Computed values

[HSEsol] Ti2Pt2NiCuAl2 (space group P-4m2, no. 115): lowest optical phonon at the zone centre (negative if imaginary) = 28.65 cm⁻¹
[DFT-r2SCAN] Y2FePt4Si3 (space group P-4m2, no. 115): sizes of spin moments (with spin-orbit coupling, Fe) = 3.04 μB
[r2SCAN+U] Cu9(PO4)8 (space group P-1, no. 2) (remark: the magnetic order is undecided): net moment = 0.06 μB/atom
[PBEsol on HSE06 bands+SOC] KNa2P (space group R3m, no. 160): electron mobility at 300 K (mean over directions) = 310.2 cm²/(V s), electron mobility at 300 K (in the basal plane) = 310.4 cm²/(V s), electron mobility at 300 K (along c) = 309.8 cm²/(V s)
[r2SCAN+rVV10] La4TcCl5 (space group C2/m, no. 12): magnetisation = 0.010 T, spin polarisation at Fermi level = -11 %
[r2SCAN+SOC] hexagonal diyttrium dioxide sulfide (space group P-3m1, no. 164), electron transport: Seebeck coefficient at 300 K (doping 1e+18 per cm³) = -505 μV/K, Seebeck coefficient at 300 K (doping 1e+19 per cm³) = -309 μV/K, Seebeck coefficient at 300 K (doping 1e+20 per cm³) = -132 μV/K, Seebeck coefficient at 300 K (doping 1e+21 per cm³) = -38 μV/K
[DFT-r2SCAN] Sr2RhAg (space group Amm2, no. 38): field gradient Vzz (Rh) = 2.21 ×10²¹ V/m², field gradient's asymmetry (Rh) = 0.40, field gradient Vzz (Ag) = 9.68 ×10²¹ V/m², field gradient's asymmetry (Ag) = 0.89
[DFT-HSE06] Cd4BeSe5 (space group I-4, no. 82), In substituting for Cd: transition level above valence band (+1/0) = 1.95 eV, transition level below conduction band (+1/0) = 0.02 eV
[DFT-r2SCAN] Ta2NbSi6 (space group C222, no. 21): shear modulus = 156 GPa, Young's modulus = 368 GPa, Poisson ratio = 0.18, density = 7.96 g/cm³, hydrostatic bulk modulus = 191 GPa, universal anisotropy index = 0.05
[DFT-r2SCAN] HfNiPtZn (space group I-4m2, no. 119): states at the Fermi level per eV per atom of its element (Hf 5d) = 0.30, states at the Fermi level per eV per atom of its element (Ni 3d) = 0.47, states at the Fermi level per eV per atom of its element (Pt 5d) = 0.12, states at the Fermi level per eV per atom of its element (Zn 3d) = 0.007
[DFT-r2SCAN] YTaC2 (space group Pnma): colour CIELAB (L*) = 72, colour CIELAB (a*) = -1, colour CIELAB (b*) = 5, colour CIELAB (C*) = 5
[DFT-r2SCAN] Ba5Ge3 (space group P4/ncc, no. 130): states at the Fermi level per eV per atom of its element (Ba 5d) = 0.13, states at the Fermi level per eV per atom of its element (Ge 4s) = 0.012, states at the Fermi level per eV per atom of its element (Ge 4p) = 0.15
[DFT-r2SCAN] CsCl-type DyAl: resistivity at 300 K of a square wire 8 nm wide in r2SCAN, with any correction for spin-orbit coupling = 47.4 μΩ cm, Drude lifetime of the electrons at 300 K in r2SCAN, with any correction for spin-orbit coupling = 14.2 fs, phonon-limited resistivity at 77 K by Ziman's formula in r2SCAN, with any correction for spin-orbit coupling = 4.50 μΩ cm, plasma energy in r2SCAN = 3.89 eV, rise of the phonon-limited resistivity with temperature at 300 K in r2SCAN, with any correction for spin-orbit coupling = 0.352 % per K, ratio of the highest to the lowest resistivity by direction in r2SCAN, with any correction for spin-orbit coupling = 1.00
[DFT-r2SCAN] Zr2Rh2Ag (space group P4/mbm): permittivity at 633 nm (ε1) = 2.3, permittivity at 633 nm (ε2) = 17
[vdW-DF-cx] K3MoS4 (space group I-43m, no. 217) (remark: doubtful: it includes the strain energy of another functional's geometry): energy of formation = -1.19 eV/atom
[DFT-r2SCAN] Ba2SrTeO6 (space group C2/m, no. 12), temperature: 300 K: cubic forces at classical thermal displacements percent of harmonic = 14, four phonon percent of heat carrying phonons scattering = 28, tunnelling percent of conductivity = 30